Computed values

r2SCAN+rVV10 run on Re3IBr8 (Cm) finished: nearest neighbours (Re–Br) = 2.41 Å, nearest neighbours (Re–I) = 2.73 Å
PBEsol run on Ca4PdO6 (R-3c) finished: energy of formation = -2.43 eV/atom
r2SCAN+rVV10 shifted to the HSE06 gap run on Li2CaPuCl8 (P-1) finished: computed onset above band gap = 0.49 eV, onset of direct absorption at 10 per μm = 5.14 eV, direct absorption at 589 nm = 0.00 per μm, efficiency of an ideal solar cell 0.5 μm thick by direct absorption = 5.2 %
PET-MAD-S 1.6 (machine-learned potential) run on Zn2SnAs3 (Cc), (010) surface, 12.2 Å film finished: surface energy = 0.69 J/m2